Simulation summary

Within HSEsol, Tl3PS4 (Pnma) is found to have a conventional cell volume (32 atoms) of 847.4 Å³.
Li2MgGeSe4 (Pmn21) was studied in r²SCAN, where its unit-cell volume equals 388.3 Å³ and its number of atoms in the cell equals 16.
Ag2Cu (P4/nmm) was studied in EAM (force field), where its unit cell volume equals 93.61 Å³, its number of atoms in the cell equals 6 and its volume per atom equals 15.60 Å³.
Within PBE, ScAlN2 (C2) is found to have a unit cell volume of 241.5 Å³ and a number of formula units Z of 6.
Within r²SCAN, HfTa2B2C2 (R-3m) is found to have a cell volume V (hexagonal axes, 21 atoms) of 222.0 Å³.
Within vdW-DF3-opt2, Cu3AsSe4 (P-43m) is found to have a unit cell volume (8 atoms) of 173.0 Å³ and a volume per atom of 21.63 Å³.
MgAg2Cd (Fm-3m) was studied in LDA, where its volume of the unit cell equals 272.8 Å³ and its number of formula units Z equals 4.
TiNiPt5 (P4/mmm) was studied in PET-OMat-S (machine-learned potential), where its unit cell volume equals 110.2 Å³ and its number of atoms in the cell equals 7.
CoNiGe2 (Pmc21) was studied in r²SCAN, where its volume of the unit cell equals 104.7 Å³ and its number of atoms in the cell equals 8.
Within r2SCAN+rVV10, ordered CsTe0.5Se1.5 (P-3) is found to have a unit-cell volume (12 atoms) of 531.4 Å³.
Sr2NiO3Cl (P4/nmm) was studied in HSE06, where its volume of the conventional unit cell equals 218.9 Å³ and its number of formula units Z equals 2.
Within PET-OMat-S (machine-learned potential), Sc6AlN7 (I4/mmm) is found to have a unit cell volume of 312.9 Å³ and a number of formula units Z of 2.